Computed values

We ran DFT (r2SCAN) on Sr3Cu4Si4 in Immm and found that its states at the Fermi level is 0.43 per eV per atom.

We ran DFT (r2SCAN) on La6MgGa2 in Immm and found that its states at the Fermi level is 1.10 per eV per atom.

When NaPdO(AsO4) in C2/c is calculated with DFT (r2SCAN), the states at the Fermi level is 0.21 per eV per atom.

When La3Hg2 in I4/mmm is calculated with DFT (r2SCAN), the states at the Fermi level is 0.88 per eV per atom.